With HSE06, we obtain for trigonal Ba3HfTi2O9 (P-3m1) a calculated E_gap of 3.67 eV.

With r2SCAN, we obtain for monoclinic Sr2Zn3Ga2 (C2/m) an EFG V_zz (Sr) of 2.40 ×10²¹ V/m², a (V_xx − V_yy)/V_zz at the Sr site of 0.42, a size of the Sr NMR quadrupolar coupling C_Q of 17.7 MHz, a frequency of the uppermost Sr NQR line of 2.91 MHz, an EFG V_zz (Ga) of 4.39 ×10²¹ V/m² and a (V_xx − V_yy)/V_zz at the Ga site of 0.05.

With r2SCAN+rVV10, we obtain for cubic CaTe2 (Pa-3) a calculated E_gap of 2.03 eV.

With PBEsol, we obtain for VNb3C2N2 (P4/mmm) an electronic density of states near the Fermi level (within about 0.2 eV) of 0.513 states/eV per atom, a polycrystalline shear modulus in the Voigt-Reuss-Hill approximation of 192.7 GPa, a Young's modulus E in the Hill approximation of 483.2 GPa, a second-order elastic constant C11 of 740.4 GPa, a second-order elastic constant C12 of 106.7 GPa and a second-order elastic constant C13 of 138.9 GPa.